Q: What does r2SCAN give for Fe2Ni2S (I4/m)?
A: The average surface energy of the equilibrium crystal shape is 0.93 J m-2, the proportion of the equilibrium particle surface occupied by the dominant facet type is 55 %, the flatness of the Wulff construction is 1, the elongation of the equilibrium crystal shape is 1.19, the sphericity of the equilibrium crystal shape is 0.89 and the formation energy E_f of 5 nm NPs is 0.010 eV/atom.